DFT results

C₁₂H₁₃Cl₃O (space group P2₁, No. 4) by r2SCAN+rVV10 => effective mass of electrons 4.70 m_e
Ga₃BSb₄ (space group R3m, No. 160) by DFT-HSE06 => density of states within about 0.2 eV of the Fermi energy 0.021 states/eV per atom
K₃BaCu₇S₆ (space group C2/m, No. 12) by DFT-r2SCAN => maximum phonon wavenumber 395 cm⁻¹, highest longitudinal-optic mode frequency at the Brillouin zone centre 395 cm⁻¹, first moment of the normalized phonon density of states 161 cm⁻¹, Θ_D from the first moment of the phonon DOS 309 K, width of the largest phonon bandgap 51 cm⁻¹, phonon zero-point energy E_ZP 29.9 meV per atom
CaSiO₃ (calcium metasilicate) (space group C2/m, No. 12) by DFT-HSE06 => calculated E_g 6.66 eV
SrCu3Ge (space group P4/nmm) by DFT-r2SCAN => 3d orbital population per Cu atom (occupied states) 9.8, occupied Cu 3d band center relative to the Fermi level -3.22 eV, 4s orbital population per Ge atom (occupied states) 1.6, occupied Ge 4s band center relative to the Fermi level -9.10 eV, 4p orbital population per Ge atom (occupied states) 3.7, occupied Ge 4p band center relative to the Fermi level -3.28 eV
CaSeO₃ (calcium selenite) (space group P2₁/c, No. 14) by r2SCAN+rVV10 => incompressibility 29 GPa
B₄AsBi₃ (space group I4̄2m, No. 121) by DFT-HSE06 => effective mass of electrons 0.28 m_e
Sr₂CaS₃ (space group P3̄m1, No. 164), n-type carriers by HSE06+SOC => thermopower at 900 K for a doping level of 1e+18 cm⁻³ -637 uV/K, thermopower at 900 K for a doping level of 1e+19 cm⁻³ -439 uV/K, thermopower at 900 K for a doping level of 1e+20 cm⁻³ -246 uV/K, thermopower at 900 K for a doping level of 1e+21 cm⁻³ -87 uV/K